With r2SCAN+rVV10, we obtain for C10H12CuN6S2 (P2_1/c) a mean Cu Bader volume of 11.0 Å^3, a mean C Bader volume of 10.1 Å^3, a mean N Bader volume of 13.6 Å^3, a mean H Bader volume of 6.0 Å^3 and a mean S Bader volume of 31.6 Å^3.